Simulation summary

Task: estimate the r²SCAN result for GaNd3O6 (Cmc2_1) (remark: 4f levels left out).
Answer: E_hull 0.0 meV/atom and mass density 6.65 g/cm³

Q: What does r²SCAN give for F3Ge (P4_2/mcm)?
A: The per-atom electron population of the occupied Ge(4s) states is 1.2, the band center ε_4s − E_VBM of occupied Ge states is -4.86 eV, the per-atom electron population of the occupied Ge(4p) states is 0.7, the band center ε_4p − E_VBM of occupied Ge states is -4.85 eV, the per-atom electron population of the occupied F(2p) states is 5.6 and the band center ε_2p − E_VBM of occupied F states is -3.17 eV.

Task: estimate the r2SCAN+rVV10 result for La5Sb2Sn2 (Cmce).
Answer: ρ × λ (worst axis) 61.5 ×10⁻¹⁶ Ω m² and degree of transport spin polarisation 34 %

Q: What does r2SCAN+rVV10 give for glassy SiBaAlOxNy (Si:Ba:Al = 76:14:10, O:N = 84:16) (remark: a learned potential made the glass; this method failed its lab check; its conductivities tend to be low)?
A: The Allen–Feldman κ at 600 K is 0.967 W m⁻¹ K⁻¹.

Q: What does r²SCAN give for AlF6In (R-3)?
A: The V/N is 12.5 Å3/atom.

Task: estimate the r2SCAN+U result for CuK2O10Si4 (P2_1/m).
Answer: largest on-site spin moment (sphere-integrated) 0.74 Bohr magnetons and energy of the lowest competing magnetic order relative to the lowest altermagnetic order -0.2 meV per magnetic atom

Q: What does r2SCAN+rVV10 and r2SCAN give for BaGa2Se4 (Cccm)?
A: The average ħω_LO is 23 meV.

Q: What does r2SCAN+U+rVV10 give for AgBr8CsFe2 (P-3)?
A: The main component Vzz of the EFG tensor at Fe is 0.51 ×10²¹ V/m² and the quadrupole asymmetry parameter for iron is 0.11.

Q: What does r²SCAN give for Hf3Ti3BeGe2 (P-62m)?
A: The V/N is 17.2 Å3/atom.

Q: What does r2SCAN+rVV10 give for Ti2AlN(0001) on GeAsSe(001) (remark: this method failed a lab check: work of separation)?
A: The work of interfacial separation is 2.50 J/m^2.

Q: What does r²SCAN give for CoFeIr4 (Cmc2_1)?
A: The plasma frequency is 2.46 eV, the square root of the mean-square Fermi velocity is 1.94 ×10⁵ m/s, the ρλ is 17.7 ×10⁻¹⁶ Ω m², the minimum plasma frequency is 2.02 eV, the maximum plasma frequency is 2.91 eV and the ρ0λ along the best axis is 13.3 ×10⁻¹⁶ Ω m².

Task: estimate the r²SCAN result for La2SiO5 (P21/c).
Answer: frequency ω of the strongest infrared-active mode 869 cm⁻¹, IIR of the strongest band 708 km/mol, total IR intensity 6514 km/mol and frequency of the highest polar LO mode 987 cm⁻¹

Task: estimate the r²SCAN result for AlScZr (P4/nmm).
Answer: mean density of states in a window of roughly ±0.2 eV centred on EF 0.737 states/eV per atom, direction-averaged Drude plasma frequency 3.131 eV, Drude ħω_p (ab-plane component) 3.592 eV, Drude plasma energy ħω_p along the c axis 1.898 eV, directionally averaged resistivity–mean free path product 17.93 10⁻¹⁶ Ω m² and in-plane ρ0 × λ (⊥ c) 13.90 10⁻¹⁶ Ω m²

Task: estimate the r²SCAN result for GeS3Sc8Se4 (R-3m).
Answer: lightness (L*) 62, CIELAB a* -3, colour coordinate b* 5 and C* value in CIELAB color space 6

Task: estimate the PBEsol result for Ni3Pb (Pm-3m).
Answer: V/N 13.2 Å3/atom

Task: estimate the r²SCAN result for Sn5Y (Pmmn).
Answer: average Bader charge of Y 1.53 e and average Bader charge of Sn -0.31 e